Compound  Space group  Method  Result
SrLa$_2$SnN$_4$  No. 63  r²SCAN  modulus of rigidity (G) 42.9 GPa; Young's modulus of elasticity 113 GPa; Poisson coefficient 0.32; mass density 6.15 g/cm³; K 102 GPa; universal elastic anisotropy (A$_U$) 1.4
Ca$_2$TiO$_4$  No. 91  r²SCAN  modulus of rigidity (G) 42 GPa; Young's modulus of elasticity 113 GPa
Hf$_4$TaIn$_3$  No. 139  r²SCAN  modulus of rigidity (G) 53.7 GPa; Young's modulus of elasticity 139 GPa; Poisson coefficient 0.30; mass density 12.2 g/cm³; K 115 GPa; universal elastic anisotropy (A$_U$) 1.9
MnRh$_4$Ga$_5$  No. 123  r²SCAN  modulus of rigidity (G) 66.7 GPa; Young's modulus of elasticity 177 GPa; Poisson coefficient 0.33; mass density 9.92 g/cm³; K 169 GPa; universal elastic anisotropy (A$_U$) 0.65